| Formula | Symmetry | Case | Functional | Result |
|---|---|---|---|---|
| NaO₆WYZn | P2₁, #4 | neutral V_O defect, O-rich regime | r2SCAN meta-GGA | formation energy E_f 5.28 eV |
| AgAu₂In₂Pd₃ | C222, #21 | - | r2SCAN meta-GGA | atomic volume 17.1 A^3/atom |
| Mg2Pt2In | Immm | - | r2SCAN meta-GGA | N(EF) 0.28 per eV per atom |
| CuO₅S₂ | C2/c, #15 | - | r2SCAN+rVV10 | C46 -5.5 GPa |